First-principles data

Task: estimate the r2SCAN result for Ba2Ag3In4Al in P-4m2.
Answer: wavelength (dip in reflectance) 480 nm and reflectance (dip in reflectance) 48 %

Q: What does r2SCAN give for BaPO₃ in R3m (remark: doubtful)?
A: The hole mass (harmonic mean over directions) is 6.633 m_e.

Q: What does r2SCAN give for CaLa₂Cu₂Al₇ in R3̄m?
A: The quadrupole coupling size (La) is 15.7 MHz, the highest NQR line (La) is 3.35 MHz, the field gradient Vzz (Cu) is -1.16 ×10²¹ V/m², the field gradient's asymmetry (Cu) is 0.00, the quadrupole coupling size (Cu) is 6.16 MHz and the highest NQR line (Cu) is 3.08 MHz.

Task: estimate the r2SCAN result for a HfRh₃/6H-SiC (0001̄) stack.
Answer: interface energy 0.96 J/m²

Q: What does r2SCAN+rVV10 give for LiInSnSe₄ in I4̄?
A: The electron density of states mass is 0.26 m_e, the effective density of conduction states at 300 K is 3.3e+18 per cm³, the distance to the next conduction band is 1.24 eV, the hole mass is 1.2 m_e, the hole density of states mass is 2.3 m_e and the effective density of valence states at 300 K is 8.5e+19 per cm³.

Q: What does r2SCAN give for CsPt in P6₃/mmc?
A: The magnetic moment is 0.00 μB per atom.

Task: estimate the LAK result for K2FeRuO6 in Fm-3m (1 + 1 superlattice) (remark: doubtful).
Answer: magnetic moment 0.40 μB per atom

Q: What does r2SCAN give for zinc cobaltite (ZnCo₂O₄) in P4₁22?
A: The share of the positive part of the expansion at 300 K that modes with a negative Grüneisen parameter cancel, by r2SCAN is 0.00 % and the mean linear thermal expansion at 300 K in the full quasi-harmonic approximation by r2SCAN is 6.6 10⁻⁶/K.

Task: estimate the r2SCAN result for HfTi₂Ni in P4/mmm.
Answer: quadrupole coupling size (Ti) 9.72 MHz, highest NQR line (Ti) 2.08 MHz, field gradient Vzz (Ni) -1.05 ×10²¹ V/m², field gradient's asymmetry (Ni) 0.00, quadrupole coupling size (Ni) 4.13 MHz and highest NQR line (Ni) 2.06 MHz

Q: What does r2SCAN+U give for LaCrSbO₆ in Cc?
A: The isochoric specific heat at 298 K is 0.411 J/(g K).

Task: estimate the r2SCAN+rVV10 result for Al (001) on SnO₂ (110).
Answer: spacing 1.42 Å

Q: What does r2SCAN + spin-orbit coupling give for electrons in NiSi3P4 in I-42m (remark: The undoped crystal's own electrons and holes change the coefficient by 10 μV/K or more up to 10¹⁹ per cm³ at 600 K and up to 10²⁰ at 900 K, and the second set's often at heavier doping and lower temperature too. Those values hang on the gap, and on giving electrons and holes the same relaxation time. r2SCAN usually makes a gap too narrow. HSE06 gives these bands a gap of 0.90 eV)?
A: The Seebeck coefficient at 900 K (doping 1e+18 per cm³) is -3 μV/K, the Seebeck coefficient at 900 K (doping 1e+19 per cm³) is -119 μV/K, the Seebeck coefficient at 900 K (doping 1e+20 per cm³) is -287 μV/K and the Seebeck coefficient at 900 K (doping 1e+21 per cm³) is -140 μV/K.